Na3Zn2NiF9 (P-3m1); HSE; largest absolute integrated magnetization in any Ni atomic sphere 1.75 μB
SnCoGe (F-43m); SOGGA; bulk modulus 127 GPa
NiGa2O4 (P4122), (110) surface, ending in half a plane of Ga over NiGaO4, from the bulk band edges; r2SCAN+U; surface electron affinity χ 3.8 eV
NaTlCl2 (R-3m); HSE; theoretical E_g 3.8 eV
CaCuAlGe2 (I-4m2); r²SCAN; unscreened intraband plasma energy 3.95 eV; smallest principal Drude plasma energy ħω_p 3.87 eV; lowest-energy plasmon 14.88 eV; solar absorptance of an opaque sample 50 %; visible light transmittance of a 10 nm film 23 %; bandwidth of hyperbolic dispersion 0.00 eV
Ra2(NO3)(OH)3 (P-62m); r²SCAN; V/N 14 Å^3/atom
YPt4Ga6 (P-6m2); r²SCAN; bulk modulus 147 GPa
HgZnS2 (Pmn21); r²SCAN; bulk modulus 66 GPa
In2MnHgF6 (Fm-3m); HSE; effective mass of electrons 1.41 m0
MoBe12 (I4/mmm); r²SCAN; interstitial electron count per f.u. 12.45
In4SiO8 (C2/m); MACE-MPA-0 (machine-learned potential) (remark: without LO-TO splitting); highest phonon wavenumber at q = 0 (without LO–TO splitting) 847 cm^-1
AlTiTaN4 (Imma); r²SCAN; E_form -1.4 eV/atom
Cs3Y2Br9 (R-3c); r2SCAN+rVV10; average Bader charge of Cs 0.87 e; average Bader charge of Y 2.06 e; average Bader charge of Br -0.75 e
Ta4Nb5Rh (P4/mmm); r²SCAN; bulk modulus 198 GPa
CaAl2Sb2 (R-3m), temperature: 300; r2SCAN+rVV10; lattice contribution to the thermal conductivity at 300 K, maximized over direction (Boltzmann equation, r2SCAN functional) 10.54 W/mK; average LTC at 300 K excluding isotope scattering, from r2SCAN Boltzmann transport calculations 10.42 W/mK; four-phonon scattering fraction for heat-carrying modes at 300 K from the Boltzmann transport equation with r2SCAN 12.6 %; r2SCAN BTE mean free path Λ_50 at 50% thermal conductivity accumulation at 300 K 51.1 nm; aa component of the lattice thermal conductivity tensor at 300 K (BTE with r2SCAN force constants) 10.54 W/mK; component of the lattice thermal conductivity tensor along b at 300 K (DFT-r2SCAN, BTE) 10.54 W/mK
BiZnO3 (R3), hole-type charge carriers; HSE06+SOC; Seebeck coefficient (1e+18 cm⁻³ doping, 900 K) 786 μV/K; Seebeck coefficient (1e+19 cm⁻³ doping, 900 K) 597 μV/K; Seebeck coefficient (1e+20 cm⁻³ doping, 900 K) 398 μV/K; Seebeck coefficient (1e+21 cm⁻³ doping, 900 K) 200 μV/K